First-principles data

CsRb2Ag3Sb2 (space group R-3m) | GGA-PBEsol | volume of the unit cell (hexagonal axes) 797.9 Å³ | number of formula units Z 3
Ac5GaTe4 (space group I4/m) | r²SCAN+rVV10 | volume of the unit cell (Z = 2) 743.8 Å³
dolomite-type MgCdC2O6 (space group R-3) | r²SCAN+rVV10 | volume of the unit cell (hexagonal axes) 305.1 Å³ | number of formula units Z 3 | volume per atom 10.17 Å³
Na2CdBr2Cl2 (space group Cmmm) | PET-OMAD-S (machine-learned potential) | volume of the unit cell (Z = 2) 370.3 Å³ | volume per atom 26.45 Å³
AlRh3NiSi3 (space group R3) | r²SCAN | volume of the unit cell (hexagonal axes, Z = 3) 304.8 Å³
Al4Mn3Si2 (space group C2) | r²SCAN | volume of the unit cell (Z = 4) 466.2 Å³ | volume per atom 12.95 Å³
GaY2BP4 (space group Pm) | GGA-PBEsol | volume of the unit cell 148.9 Å³ | number of formula units Z 1 | volume per atom 18.61 Å³
tetragonal Ruddlesden-Popper Hf2Sr3O7 (space group I4/mmm) | PBE0 | volume of the unit cell 352.8 Å³ | number of atoms in the cell 24
C49 HfGe2 | GGA-PBEsol | volume of the unit cell (Z = 4) 208.8 Å³
Hg2Cd3Se4Te (space group Imm2) | SevenNet-l3i5+D3(BJ) (machine-learned potential) | volume of the unit cell 602.9 Å³ | number of formula units Z 2 | volume per atom 30.14 Å³
löllingite-type RuAs2 | GGA-PBEsol | volume of the unit cell (Z = 2) 99.43 Å³ | volume per atom 16.57 Å³
BSH (space group P2_1/m) | DFT-LDA | volume of the unit cell 73.45 Å³ | number of formula units Z 2